{"formula": "amorphous lanthanum aluminum zirconium oxide (La0.74Al0.2Zr0.06O1.53)", "xc": "r²SCAN", "remark": "a learned potential made the glass", "static relative permittivity εr": 23.8}
{"formula": "ZrOTe", "sg": "P4/nmm", "xc": "r²SCAN+rVV10", "remark": "no self-trapped carrier was found", "self-trapping energy of the electron polaron [eV]": 0.00, "self-trapping energy of a metal- or metalloid-centered electron polaron [eV]": 0.00}